DFT results

1. amorphous Ti61Y23Mg16 oxide: DFT (r2SCAN) (remark: a learned potential made the glass) static dielectric constant 22.944
2. melt-quenched amorphous hafnium titanium oxide (Ti/(Hf+Ti) = 0.12): DFT (r2SCAN) (remark: a learned potential made the glass) static dielectric constant 21.388
3. melt-quenched amorphous boron-nitrogen (50 at.% B and 50 at.% N, 2.152 g/cc): DFT (r2SCAN) (remark: a learned potential made the glass) static dielectric constant 5.76
4. melt-quenched amorphous Si–Se (23 at.% Si and 77 at.% Se): DFT (r2SCAN) (remark: a learned potential made the glass) static dielectric constant 6.434